{"compound": "gamma-sodium aluminum dioxide", "method": "r2SCAN meta-GGA", "depth of the self-trapped hole's level [eV]": 1.97, "hole self-trapping energy [eV]": 0.66}